Crystal	Symmetry	System	Functional	Spin polarisation near the Fermi level [%]	Largest spin moment on one atom [μB]
ZrCuF6	Fm-3m	in the unit cell of ZrAuF6	PBEsol	-100	0.758